DFT results

ordered CsSn0.5Ge0.5ClBr2 (space group Cm), SL with (m, n) = (1, 1) by MACE-MPA-0 (machine-learned potential) => volume 38.9 Å³ per atom
Ba2ZnO3 (space group C2/c) by r2SCAN shifted to the HSE06 gap => refractive index at 589 nm (along a) 1.96, refractive index at 589 nm (along c) 1.99, refractive index at 589 nm (along b) 2.01
In2Ga2AsSb3 (space group R-3m) by DFT (r2SCAN) => bulk modulus 61 GPa
Li2HgAlF8 (space group Cmmm) by DFT (r2SCAN) => mean Bader charge (Li) 0.93 e, mean Bader charge (Hg) 1.62 e, mean Bader charge (Al) 2.64 e, mean Bader charge (F) -0.76 e
rhombohedral CaSnF6(01-12) deposited on hexagonal MoSe2(0001) by r2SCAN+rVV10 with HSE06 band edges => valence offset (film less substrate) -5.55 eV, conduction offset (film less substrate) 1.01 eV
Ba2FeO3F (space group P4/nmm) by r2SCAN+U => electrons per atom (filled shells, Ba 5p) 5.9, band centre from the valence band top (filled shells, Ba 5p) -11.04 eV, electrons per atom (filled shells, Fe 3d) 5.8, band centre from the valence band top (filled shells, Fe 3d) -5.22 eV, electrons per atom (filled shells, O 2p) 5.3, band centre from the valence band top (filled shells, O 2p) -1.90 eV
PuMnAl2 (space group Cmcm) by DFT (r2SCAN) => bulk modulus 74 GPa
Rh5Zn4Al (space group P4/mmm) by DFT (r2SCAN) => formation energy -0.61 eV per atom
TiPd3Zn2 (space group P4/mmm) by DFT (r2SCAN) => magnetic moment 0.13 μB per atom
Ba2AgIn4Sn3 (space group P-4m2) by DFT (r2SCAN) => unscreened plasma energy of free electrons 3.12 eV, least unscreened plasma energy over polarisations 1.21 eV, lowest plasmon 10.71 eV, plasmonic quality −ε1/ε2 at 633 nm 0.01, sunlight absorbed by an opaque piece 39 %, daylight through a 10 nm film 20 %
Tl2PbMnBr6 (space group R-3) by r2SCAN+U+rVV10 => field gradient Vzz (Tl) 6.06 ×10²¹ V/m², field gradient's asymmetry (Tl) 0.00, field gradient Vzz (Pb) 6.79 ×10²¹ V/m², field gradient's asymmetry (Pb) 0.02, field gradient Vzz (Mn) 0.33 ×10²¹ V/m², field gradient's asymmetry (Mn) 0.01
zinc-blende ZnSe (space group F-43m), Cl on Se's site next to a vacancy of Se by hybrid DFT (HSE06) (remark: the host may rearrange around Cl_Se–v_Se(-1); shallow levels aren't counted) => lowest stable charge -1 e